PBEsol predicts that Pb3Zn3S4Te2 [P3m1] has a cell volume V of 332.4 Å³ and a number of atoms in the cell of 12.

MACE-MPA-0 (machine-learned potential) predicts that HMnO2 [I4/m] has a cell volume V (Z = 8) of 374.0 Å³.

PBE predicts that Cu2InGaSe4 [I-4] has a cell volume V of 385.7 Å³ and a number of atoms in the cell of 16.

r²SCAN gives Sc17TaMo2TcO36 [P1] a cell volume V (Z = 1) of 644.1 Å³.